Simulation summary

zinc/zinc sulfide (110) stack | r2SCAN with HSE06 band edges (remark: this method failed a lab check: a barrier's change between two contacts on one III–V crystal; this method failed a lab check: a barrier's change between two nitrides or other such compounds on Si or Ge) | E_c − E_F at the interface 1.30 eV | E_F − E_v at the interface 2.05 eV
Cmce Ga(001) on Pmc21 AlGaN2(100) [wurtzite (11-20)] | r2SCAN+rVV10 with HSE06 band edges (remark: this method failed a lab check: a barrier's change between two metals on one substrate) | E_c − E_F at the interface 1.80 eV | E_F − E_v at the interface 2.59 eV
VRh3/diamond(111) stack | r2SCAN with HSE06 band edges (remark: this method failed its lab check) | E_c − E_F at the interface 4.53 eV | E_F − E_v at the interface 0.77 eV
Ni3Si on Si(001), with segregated Mg | r2SCAN with HSE06 band edges (remark: this method failed its lab check) | E_c − E_F at the interface 0.54 eV | E_F − E_v at the interface 0.57 eV
α-W(110) contact on AlGaN2(110) [wurtzite (10-10)], coincidence cell 3 | r2SCAN+rVV10 with HSE06 band edges (remark: this method failed a lab check: a barrier's change between two metals on one substrate) | E_c − E_F at the interface 1.70 eV | E_F − E_v at the interface 2.69 eV
monolayer MoSe2 on Bi(01-12) | r2SCAN+rVV10 with HSE06 band edges (remark: this method failed a lab check: a barrier's change between two contacts, against spectra) | E_c − E_F at the interface 0.531 eV | E_F − E_v at the interface 1.27 eV
I4/mmm In(101) on Pnma LaScO3(001) | r2SCAN+rVV10 with HSE06 band edges (remark: this method failed a lab check: a barrier's change between two metals on one substrate) | E_c − E_F at the interface 2.22 eV | E_F − E_v at the interface 3.62 eV
Ta2Co on β-Ga2O3(010) | r2SCAN with HSE06 band edges (remark: this method failed its lab check) | E_c − E_F at the interface -0.05 eV | E_F − E_v at the interface 4.24 eV